Computed values

tetragonal ZrGa in I4_1/amd, no. 141 | DFT (r2SCAN) | volume of the conventional unit cell (16 atoms): 307.2 Å³
hexagonal Zn2InGaO5 in P6_3/mmc, no. 194 | hybrid DFT (HSE06) | cell volume V: 211.5 Å³ | number of atoms in the cell: 18